With HSE, we obtain for zirconium titanium vanadium nitride (ZrTi2VN4) (space group R-3m) a theoretical band gap of 0.0 eV.

With HSE, we obtain for lithium cobalt chromium oxide (Li3Co3CrO8) (space group C2/m) a theoretical band gap of 1.8 eV.

Calculations on Sc8P3Te4S (space group R-3m) with r²SCAN yield a theoretical band gap of 0.0 eV.

With r²SCAN, we obtain for silver iridium oxide (Ag2Ir2O5) (space group Cm) a theoretical band gap of 0.0 eV.

Calculations on Na2Se2O7 (space group Fdd2) with HSE yield a theoretical band gap of 5.4 eV.

With HSE, we obtain for Li10Ca4CdSi5S20 (space group I222) a theoretical band gap of 2.6 eV.

With HSE, we obtain for Ca2(Se2O5)(SeO3) (space group P-1) a theoretical band gap of 4.9 eV.

With HSE, we obtain for Ca2NiRh (space group Immm) a theoretical band gap of 0.0 eV.